Simulation summary

Formula  Space group  Theory  Conventional cell volume [Å³]  Number of formula units Z
MoOBr3Cl  P1, #1  rev-vdW-DF2  300.8  2